According to r2SCAN+rVV10 with HSE06 band edges, a BaZrO₃(110)/Ba₄Ta₂O₉(10-10) stack has a VBO (BaZrO₃ relative to Ba₄Ta₂O₉) of -1.75 eV and a CBO (BaZrO₃ relative to Ba₄Ta₂O₉) of -2.67 eV.
According to r2SCAN+rVV10 with HSE06 band edges, a Si₂N₂O(110)/Ca₄P₂O(001) stack has a VBO (Si₂N₂O relative to Ca₄P₂O) of -2.32 eV and a CBO (Si₂N₂O relative to Ca₄P₂O) of 2.29 eV.